Ag6Ga3La2 (P-62m, hexagonal) by r2SCAN meta-GGA → ε″ (interband, 3 eV) 7.1, ε″ (interband, 5 eV) 7.0
CHf4KN4 (R-3m, rhombohedral) by r2SCAN meta-GGA → ε″ (interband, 3 eV) 3.1, ε″ (interband, 5 eV) 6.0
AuPd3Sn2 (Pmc21, orthorhombic) by r2SCAN meta-GGA → ε″ (interband, 3 eV) 9.4, ε″ (interband, 5 eV) 7.6
Sc4AsTeSe2 (P2/m) by r2SCAN meta-GGA → ε″ (interband, 0.5 eV) 24, ε″ (interband, 0.75 eV) 7.1, ε″ (interband, 1 eV) 11, ε″ (interband, 1.25 eV) 13, ε″ (interband, 1.5 eV) 7.6, ε″ (interband, 2 eV) 4.6
Al2Ca6N (I4/mmm, tetragonal) by r2SCAN meta-GGA → ε″ (interband, 3 eV) 8.7, ε″ (interband, 5 eV) 5.3
PtRhY2 (Amm2, orthorhombic) by r2SCAN meta-GGA → ε″ (interband, 3 eV) 13, ε″ (interband, 5 eV) 6.8
Ga3La2Pd4Sn (P-4m2, tetragonal) by r2SCAN meta-GGA → ε″ (interband, 3 eV) 6.6, ε″ (interband, 5 eV) 7.0
BiLaSe (I4/mmm, tetragonal) by r2SCAN+rVV10 → ε″ (interband, 0.5 eV) 2.2, ε″ (interband, 0.75 eV) 7.1, ε″ (interband, 1 eV) 6.0, ε″ (interband, 1.25 eV) 3.8, ε″ (interband, 1.5 eV) 3.2, ε″ (interband, 2 eV) 5.3
Y4Rh2Cu (R-3m) by r2SCAN meta-GGA → ε″ (interband, 3 eV) 9.4, ε″ (interband, 5 eV) 9.0
Mo4Rh5Zn (P4/mmm, tetragonal) by r2SCAN meta-GGA → ε″ (interband, 0.5 eV) 52, ε″ (interband, 0.75 eV) 34, ε″ (interband, 1 eV) 41, ε″ (interband, 1.25 eV) 45, ε″ (interband, 1.5 eV) 49, ε″ (interband, 2 eV) 41
HfPSbZr (P-3m1, trigonal) by r2SCAN meta-GGA → ε″ (interband, 0.5 eV) 56, ε″ (interband, 0.75 eV) 42, ε″ (interband, 1 eV) 33, ε″ (interband, 1.25 eV) 28, ε″ (interband, 1.5 eV) 24, ε″ (interband, 2 eV) 15
Sc4Se3Si (I4/mmm, tetragonal) by r2SCAN meta-GGA → ε″ (interband, 0.5 eV) 19, ε″ (interband, 0.75 eV) 12, ε″ (interband, 1 eV) 5.4, ε″ (interband, 1.25 eV) 5.5, ε″ (interband, 1.5 eV) 6.8, ε″ (interband, 2 eV) 8.2